First-principles data

At the r2SCAN+U level, KNaU<sub>2</sub>O<sub>6</sub> [Pmc2<sub>1</sub>, no. 26] shows a net magnetic moment per formula unit of 0.00 μB.
According to DFT (r2SCAN), CsSi2BO6 [P1] has a net magnetic moment per formula unit of 0.00 μB.
According to DFT (PBE), LiSiB3 [R-3m] has a net magnetic moment per formula unit of 0.00 μB.
According to hybrid DFT (HSE06), MnIr<sub>4</sub> [I4/m, no. 87] (remark: not the ground state) has a net magnetic moment per formula unit of 3.75 μB.